First-principles data

HISS run on Hf2Zr2NbS10 (space group P3m1), iodine atom occupying a sulfur lattice site (site 4 of 10), 1 in 30 finished: DOS near EF (about ±0.4 eV) = 0.234 states/eV per atom